Compound; Space group; Case; Functional; Result; expt.
CuCsC2; #123; -; rev-vdW-DF2; calculated direct band gap 1.640 eV; -
Au2BaO4; #88; +1.2% uniaxial strain along [001]; DFT-HSE06; calculated direct band gap 3.047 eV; -
BiCsS2; #166; -; vdW-DF-C09; calculated direct band gap 1.589 eV; BiCsS2 (β, CsSbS2 type, P21/c): band gap = 1.43 eV
akimotoite (MgSiO3); #148; -4.5% uniaxial strain along [1-100]; DFT-HSE06; "calculated direct band gap 8.343 eV; hole effective mass (harmonic mean over directions) 1.330 m_e; total energy per atom referenced to zero strain 23.73 meV/atom; tension-positive uniaxial stress -19.25 GPa"; unstrained MgSiO3 (enstatite, Pbca): band gap = 8.8 eV (300 K, normal-incidence specular reflectance)
Ga6P3AsSb2; #156; -; r2SCAN0; calculated direct band gap 1.199 eV; -
CaAgBi; P63mc; (10-10) surface, 8.3 Å film; DFT-HSE06; calculated direct band gap 0.422 eV; -
RbICl; P-1; (100) surface, 18.3 Å film; DFT (LDA); calculated direct band gap 1.715 eV; -
SnGeO4; #119; -2.4% biaxial strain in the (001) plane, other dimensions held; r2SCANh; calculated direct band gap 4.063 eV; -